Cu1 I2 O2 Sr2 (I4/mmm, tetragonal) was studied in r²SCAN+U+rVV10, where its ΔE$_{f}$ equals -2.02 eV/atom.

Within r2SCAN, TlPb2LaSnSe4S (R3m) is found to have a ΔE$_{f}$ of -1.00 eV/atom.

K2 O14 Te2 U3 (P$\bar{1}$, triclinic) was studied in r2SCAN, where its ΔE$_{f}$ equals -2.57 eV/atom.

C$_{6}$H$_{16}$O$_{4}$SSn (P$\bar{1}$, triclinic) was studied in r²SCAN+rVV10, where its ΔE$_{f}$ equals -0.44 eV/atom.

Co6 W7 (R$\bar{3}$m, rhombohedral) was studied in r2SCAN, where its ΔE$_{f}$ equals 0.09 eV/atom.

SrAg4P2 (R-3m) was studied in r2SCAN, where its ΔE$_{f}$ equals -0.34 eV/atom.

Within r2SCAN, C4 Ti4 Zr1 (I4/m, tetragonal) is found to have a ΔE$_{f}$ of -0.98 eV/atom.

Fe5 Nb1 O24 P6 (P1, triclinic) was studied in r²SCAN+U, where its ΔE$_{f}$ equals -2.31 eV/atom.

Ba2ScHfO6 (Fm-3m) was studied in PBEsol, where its ΔE$_{f}$ equals -3.22 eV/atom.

Cu1 Te1 Y2 (Cmcm, orthorhombic) was studied in r²SCAN+rVV10, where its ΔE$_{f}$ equals -0.88 eV/atom.

Within SevenNet-0+D3(BJ) (machine-learned potential), Cu1 I1 O6 Sr1 (P312, trigonal) is found to have a ΔE$_{f}$ of -1.17 eV/atom.

Ir1 Na1 Nd1 O6 Pb1 (P2$_{1}$, monoclinic) was studied in r2SCAN, where its ΔE$_{f}$ equals -1.83 eV/atom.

Al2SiO (I-42d) was studied in r2SCAN, where its ΔE$_{f}$ equals -0.95 eV/atom.

SiCO2Cl (C2/m) was studied in r2SCAN, where its ΔE$_{f}$ equals -1.04 eV/atom.

Within r²SCAN+U, BaMgNiF7 (P21/c) is found to have a ΔE$_{f}$ of -3.20 eV/atom.

Within r2SCAN, Fe3Rh4In (P4/mmm) is found to have a ΔE$_{f}$ of -0.29 eV/atom.

Bi4Te5S (Cm) was studied in r²SCAN+rVV10, where its ΔE$_{f}$ equals -0.28 eV/atom.

Within r²SCAN+U, Ag1 F6 Fr2 Ni1 (I4/mmm, tetragonal) is found to have a ΔE$_{f}$ of -2.29 eV/atom.

Al1 Mn1 Sc1 (Imma, orthorhombic) was studied in r2SCAN, where its ΔE$_{f}$ equals -0.40 eV/atom.

Within r²SCAN+rVV10, Ba12 In3 O4 (Im$\bar{3}$, cubic) is found to have a ΔE$_{f}$ of -1.41 eV/atom.

Hf2N2Se (P-3m1) was studied in HSE06 (remark: doubtful: it includes the strain energy of another functional's geometry), where its ΔE$_{f}$ equals -1.85 eV/atom.

Within r2SCAN, Al1 F6 Sc1 (Fm$\bar{3}$m, cubic) is found to have a ΔE$_{f}$ of -4.07 eV/atom.

Within MACE-MPA-0 (machine-learned potential), Cu1 Sn4 (Ccce, orthorhombic) is found to have a ΔE$_{f}$ of 0.03 eV/atom.

Within r2SCAN, Cu3 Sb4 Y3 (I$\bar{4}$3d, cubic) is found to have a ΔE$_{f}$ of -0.83 eV/atom.

Within PET-OMat-S (machine-learned potential), ordered Sr$_{0.5}$Ca$_{0.5}$Cd (Amm2, orthorhombic) is found to have a ΔE$_{f}$ of -0.30 eV/atom.

Br9 Ca1 Pb2 Rb3 (P$\bar{3}$m1, trigonal) was studied in r²SCAN+rVV10, where its ΔE$_{f}$ equals -1.64 eV/atom.

Mg1 Si2 W2 (P4/mbm, tetragonal) was studied in BLYP, where its ΔE$_{f}$ equals 0.08 eV/atom.

CuHg2AlTe4 (I-4) was studied in r²SCAN+rVV10, where its ΔE$_{f}$ equals -0.28 eV/atom.

Within LAK, Al2 C1 S1 (R$\bar{3}$m, rhombohedral) (remark: doubtful: it includes the strain energy of another functional's geometry) is found to have a ΔE$_{f}$ of -0.43 eV/atom.

Mo4 Ta1 (I4/m, tetragonal) was studied in SevenNet-0 (machine-learned potential), where its ΔE$_{f}$ equals -0.15 eV/atom.

Cr2 La3 N6 (I4/mmm, tetragonal) (FM state) was studied in r2SCAN, where its ΔE$_{f}$ equals -1.23 eV/atom.

Ge4 Rh1 Sr2 Zn3 (P$\bar{4}$m2, tetragonal) was studied in r2SCAN, where its ΔE$_{f}$ equals -0.45 eV/atom.